Calculated properties

r²SCAN+U gives Li3Ni4O8 in R-3 (remark: the magnetic order is undecided) a net moment per formula unit of 1.00 μB.

HSE06 predicts that tetragonal NaLi$_2$NbO$_4$ in I$\bar{4}$2m, tetragonal has a net moment per formula unit of 0.00 μB.

r²SCAN gives tetragonal KLiPa$_2$S$_5$ in I4/mcm, tetragonal a net moment per formula unit of 2.00 μB.

PW91 gives cubic K$_2$NaCrF$_6$ in Fm$\bar{3}$m, cubic a net moment per formula unit of 3.0 μB.

PBEsol predicts that cubic AuTlPb in F$\bar{4}$3m, cubic has a net moment per formula unit of 0.00 μB.

r²SCAN predicts that monoclinic MnGeF$_4$ in C2/c, monoclinic (remark: other calculations of this phase find no net moment) has a net moment per formula unit of 5.00 μB.

r²SCAN+U gives cubic EuCrAmZrO$_6$ in F$\bar{4}$3m, cubic a net moment per formula unit of 16.0 μB.

PBEsol+SOC gives Sr2TiRuO6 in Fm-3m a net moment per formula unit of 1.90 μB.

r²SCAN gives rhombohedral Zr$_2$IrCo in R$\bar{3}$m, rhombohedral a net moment per formula unit of 0.00 μB.

r²SCAN gives trigonal TiCo$_3$Al$_2$ in P$\bar{3}$m1, trigonal a net moment per formula unit of 1.04 μB.

r²SCAN gives tetragonal ErAgTe$_2$ in P$\bar{4}$2$_1$m, tetragonal (remark: other calculations of this phase find no net moment) a net moment per formula unit of 2.99 μB.

PBEsol gives orthorhombic SrEuAu$_2$P$_2$ in Imm2, orthorhombic (remark: another spin order may be lower) a net moment per formula unit of 7.02 μB.

r²SCAN predicts that orthorhombic ScCo$_2$Si in Cmcm, orthorhombic has a net moment per formula unit of 0.00 μB.

r²SCAN predicts that tetragonal ThMnGa$_3$ in P4$_2$/mmc, tetragonal has a net moment per formula unit of 3.43 μB.

r²SCAN+rVV10 predicts that rhombohedral LiAgSn$_2$Te$_3$ in R3m, rhombohedral has a net moment per formula unit of 0.00 μB.

HSE06 gives anti-K2NiF4-type Ca$_4$Sb$_2$O a net moment per formula unit of 0.00 μB.

PBEsol gives hexagonal ZrTi$_3$ in P6$_3$/mmc, hexagonal a net moment per formula unit of 0.00 μB.

r²SCAN predicts that KPaO3 in Pm-3m has a net moment per formula unit of 0.00 μB.

r²SCAN predicts that Y2Pd2O7 in Fd-3m has a net moment per formula unit of 0.00 μB.

PBE predicts that triclinic Y$_2$Zr$_5$O$_{13}$ in P1, triclinic has a net moment per formula unit of 0.00 μB.

r²SCAN predicts that Ca2ErH3 in P3m1 (remark: 4f moments left out) has a net moment per formula unit of 0.00 μB.

r²SCAN gives Ba4In2P in I4/mmm a net moment per formula unit of 0.3 μB.

r²SCAN gives rhombohedral BaGdO$_2$ in R$\bar{3}$m, rhombohedral a net moment per formula unit of 0.00 μB.

r²SCAN+U gives magnetoplumbite-type SrGa$_3$Cr$_9$O$_{19}$ a net moment per formula unit of 0.00 μB.